DFT results

- PbCdSe2 (P63mc), -1.5% uniaxial strain along [11-20]: r2SCAN orientationally averaged effective hole mass (harmonic average) 1.251 m_e, total energy per atom referenced to zero strain 0.749 meV/atom, uniaxial stress (+ tensile, − compressive) -0.488 GPa
- Li2SrCrO4 (I-42m): AM05+U (remark: doubtful) orientationally averaged effective hole mass (harmonic average) 2.942 m_e
- InGaTe3 (P61): PBEsol orientationally averaged effective hole mass (harmonic average) 0.554 m_e
- KGaTe2 (I4/mcm): MS-PBEl orientationally averaged effective hole mass (harmonic average) 0.623 m_e
- Cd2As3I (C2/c), +2% biaxial strain in the (010) plane: r2SCAN orientationally averaged effective hole mass (harmonic average) 0.607 m_e, total energy per atom referenced to zero strain 4.117 meV/atom, average of the two in-plane principal stresses (tension taken as positive) 1.310 GPa
- ordered CaPbTe1.5S0.5 (I4/mmm): PBEsol orientationally averaged effective hole mass (harmonic average) 0.128 m_e, Hill-averaged shear modulus G_H 25.06 GPa, aggregate Young's modulus Y (VRH) 63.64 GPa, highest Γ-point phonon frequency of the simulation cell 200.0 cm⁻¹, polycrystalline Poisson's ratio ν (Hill average) 0.270, longitudinal wave speed c_L in a polycrystal 3.594 km s⁻¹
- Be2Zn3Se4Te (R3m): PBEsol orientationally averaged effective hole mass (harmonic average) 0.326 m_e
- PNSe (P32): r2SCAN (remark: doubtful) orientationally averaged effective hole mass (harmonic average) 0.874 m_e
- C38H22 (P21/c), at 2 GPa: r2SCAN orientationally averaged effective hole mass (harmonic average) 2.359 m_e
- RbCuSe (I4/mmm): r2SCAN orientationally averaged effective hole mass (harmonic average) 2.712 m_e
- Mg3Hg2ZnSe6 (P3m1): r2SCAN orientationally averaged effective hole mass (harmonic average) 0.238 m_e
- C4H16Cl6N2Pt (Immm), at 4 GPa: rVV10 (remark: doubtful) orientationally averaged effective hole mass (harmonic average) 3.699 m_e
- PbSnS2 (Amm2), +2% biaxial strain in the (001) plane, other dimensions held: HISS orientationally averaged effective hole mass (harmonic average) 0.238 m_e
- ordered InSiTe0.5S2.5 (Cm): HSE06+D3(BJ) orientationally averaged effective hole mass (harmonic average) 0.710 m_e, Hill-averaged shear modulus G_H 22.33 GPa, aggregate Young's modulus Y (VRH) 56.31 GPa, highest Γ-point phonon frequency of the simulation cell 592.0 cm⁻¹, InSiTe3–InSiS3 mixing energy (P-31m endmembers as reference) 15.98 meV/atom, polycrystalline Poisson's ratio ν (Hill average) 0.261
- ordered SrSbO2Br0.5Cl0.5 (Pm), 1 + 1 superlattice: optB88-vdW orientationally averaged effective hole mass (harmonic average) 1.178 m_e
- SnAs2O7 (P63/m): r2SCAN orientationally averaged effective hole mass (harmonic average) 2.519 m_e